Computed values

CdHg₆Se₂Te₅ [R3m] by MACE-MPA-0 (machine-learned potential) => volume of the unit cell (hexagonal axes, 42 atoms) 1484 Å³